GdPa2O6 (Immm)
functional: r2SCAN
calculated bandgap: 0.0 eV

Ba2PtH6 (Cmce)
functional: GW (G₀W₀@r2SCAN)
calculated bandgap: 3.0 eV

Ta4Zn3 (P6/mmm)
functional: r2SCAN
calculated bandgap: 0.0 eV

C10H8ClP3 (P-1)
functional: r2SCAN+D3(BJ)
calculated bandgap: 2.0 eV

Hg5MgSe5Te (Pmm2)
functional: HSE06
calculated bandgap: 0.3 eV

PtIn4 (Pm-3m)
functional: PBEsol
calculated bandgap: 0.0 eV

PbTe (P6_3/mmc)
functional: r2SCAN+rVV10
calculated bandgap: 1.3 eV
expt.: PbTe (cubic): band gap 0.32 eV (300 K, direct)

Mg4ZnTe5 (R3m)
functional: TASK
calculated bandgap: 2.9 eV